compound; space group; functional; remark; result
Mg3Mn2FePt6 intermetallic; Cmmm; HSE06 hybrid DFT; not the ground state; "unit cell volume (24 atoms) 367.5 Å³; volume per atom 15.31 Å³"
Ba24CrSi7O40; I-4m2; r2SCAN meta-GGA; -; "unit cell volume (Z = 2) 2413 Å³; volume per atom 16.76 Å³"
rubidium barium antimonide (RbBaSb); P63/mmc; MACE-MPA-0 (machine-learned potential); -; unit cell volume (6 atoms) 244.1 Å³
CuAl2-type Zr2Fe; -; DFT-LDA; -; "unit cell volume 209.5 Å³; number of formula units Z 4; volume per atom 17.46 Å³"
NaLi2Sc3N3Cl3; Cm; GGA-PBEsol; -; "unit cell volume 352.0 Å³; number of atoms in the cell 24"
rubidium silver scandium bromide (Rb2AgScBr6); Fm-3m; r2SCAN meta-GGA; -; "unit cell volume 1303 Å³; number of atoms in the cell 40"
Al3InSe4; Cm; r²SCAN+D3(BJ); -; unit cell volume (32 atoms) 830.7 Å³
Ac4Pd11Au intermetallic; I4/mmm; r2SCAN meta-GGA; -; unit cell volume (Z = 2) 637.4 Å³
lithium palladium hydride (Li4PdH4); I4/mmm; r2SCAN meta-GGA; -; "unit cell volume 164.3 Å³; number of atoms in the cell 18; volume per atom 9.130 Å³"
NaNi2O4; I41/amd; r2SCAN meta-GGA; -; "unit cell volume 287.3 Å³; number of formula units Z 4; volume per atom 10.26 Å³"
strontium aluminum germanide (Sr3Al4Ge4); Immm; r2SCAN meta-GGA; -; "unit cell volume (22 atoms) 517.7 Å³; volume per atom 23.53 Å³"
Hf2OsIn intermetallic; P4/mmm; HSE12; -; "unit cell volume (Z = 1) 79.00 Å³; volume per atom 19.75 Å³"
Pt7Pd2 intermetallic; P-31m; EAM (force field); -; unit cell volume (Z = 1) 134.3 Å³
Al5BNP3As2; Pm; PET-MAD-S 1.6 (machine-learned potential); -; "unit cell volume 212.7 Å³; number of atoms in the cell 12; volume per atom 17.72 Å³"
Sr2CaNAs; P4/mmm; DFT-LDA; -; "unit cell volume (5 atoms) 116.6 Å³; volume per atom 23.33 Å³"
La8Ni4Ga4I3; P-6m2; r2SCAN meta-GGA; -; "unit cell volume 568.5 Å³; number of formula units Z 1"
Cu2ZnSnSe2S2; C2; r2SCAN meta-GGA; -; "unit cell volume 341.9 Å³; number of formula units Z 2"
MgSn3; P63/mmc; GGA-PBE; -; unit cell volume (8 atoms) 209.4 Å³
Ti3C2Bi2; R-3m; r²SCAN+D4; -; "unit cell volume (hexagonal axes) 355.1 Å³; number of atoms in the cell 21"
ScCdSn; Cmcm; HSEsol; -; "unit cell volume 260.4 Å³; number of formula units Z 4; volume per atom 21.70 Å³"
cesium indium oxide (CsInO2); C2/c; r2SCAN meta-GGA; -; "unit cell volume (Z = 4) 395.8 Å³; volume per atom 24.74 Å³"
TaMo6 intermetallic; R-3m; r2SCAN meta-GGA; -; unit cell volume (hexagonal axes, 21 atoms) 334.3 Å³
M-type yttrium tantalate; -; r2SCAN meta-GGA; -; "unit cell volume (Z = 4) 295.2 Å³; volume per atom 12.30 Å³"
silver chromium thiophosphate; P2/c; r²SCAN+rVV10; not the ground state; "unit cell volume 406.0 Å³; number of formula units Z 2"